[rev-vdW-DF2] wurtzite InSb (P6_3mc, #186): unit-cell volume = 146.7 Å³, number of formula units Z = 2
[SevenNet-l3i5 (machine-learned potential)] hexagonal WSi2 (P6_222, #180): unit cell volume = 122.9 Å³, number of formula units Z = 3
[DFT (PBEsol)] La3Au3Al5Ga (Cm, #8): volume of the conventional unit cell (24 atoms) = 524.7 Å³
[DFT-LDA] ordered PbZr0.5Ti0.5O3 (P4/mmm, #123): cell volume (10 atoms) = 129.0 Å³
[r2SCAN meta-GGA] body-centered cubic K: unit cell volume = 152.8 Å³, number of atoms in the cell = 2
[DFT (PBEsol)] CdSnAs2 (Pbam, #55): cell volume (32 atoms) = 916.2 Å³
[DFT (PBEsol)] Pd2CoNi4 (Imm2): cell volume = 164.0 Å³, number of atoms in the cell = 14, volume per atom = 11.71 Å³
[DFT (PBEsol)] CsMnNiCl6 (P312, #149): unit-cell volume = 253.4 Å³, number of atoms in the cell = 9
[DFT (PBE)] Pb2PH (P3m1, #156): cell volume V = 100.3 Å³, number of atoms in the cell = 4
[r2SCAN+rVV10] LaPS (Pnma, #62): unit-cell volume = 553.4 Å³, number of atoms in the cell = 24
[HSE06 hybrid DFT] Cu2HgSiSeS2Te (Cm): unit cell volume = 359.6 Å³, number of formula units Z = 2
[r2SCAN meta-GGA] CaGa2As2O7 (R32, #155): volume of the conventional unit cell (hexagonal axes, 36 atoms) = 546.8 Å³, volume per atom = 15.19 Å³
[PET-OMAD-S (machine-learned potential)] Cd2AuAg (Fm-3m, #225): conventional cell volume (Z = 4) = 290.3 Å³
[r2SCAN meta-GGA] rock-salt GaTe (Fm-3m): volume of the unit cell (Z = 4) = 201.3 Å³
[r2SCAN meta-GGA] ordered In0.5Ga0.25Al0.25Sb (R3m, #160): cell volume V (hexagonal axes, 24 atoms) = 771.9 Å³
[r2SCAN meta-GGA] MgRuRhBi (F-43m, #216): unit cell volume = 265.1 Å³, number of atoms in the cell = 16, volume per atom = 16.57 Å³
[r2SCAN meta-GGA] PbO2 (P-3m1, #164): unit cell volume (Z = 1) = 45.51 Å³
[r2SCAN meta-GGA] ordered Ba0.25Sr1.75SiO4 (P1, #1): cell volume = 397.0 Å³, number of atoms in the cell = 28
[DFT (PBE)] Gd2O3 (R-3c): unit cell volume (hexagonal axes) = 466.5 Å³, number of atoms in the cell = 30, volume per atom = 15.55 Å³
[r2SCAN+U] Ca2MnCr2O8·2H2O (P-1, #2): volume of the unit cell = 203.3 Å³, number of formula units Z = 1
[DFT (PBEsol)] PbSn2Te3 (Immm, #71): cell volume = 382.8 Å³, number of formula units Z = 2
[r2SCAN+U] Ru2VO6 (P2_1/c, #14): volume of the conventional unit cell = 736.6 Å³, number of atoms in the cell = 72, volume per atom = 10.23 Å³
[r2SCAN meta-GGA] Cu6In2N (Fm-3m, #225): volume of the unit cell = 475.5 Å³, number of atoms in the cell = 36, volume per atom = 13.21 Å³
[DFT (PBEsol)] AgCuZnSiS4 (I-4, #82): conventional cell volume (16 atoms) = 301.5 Å³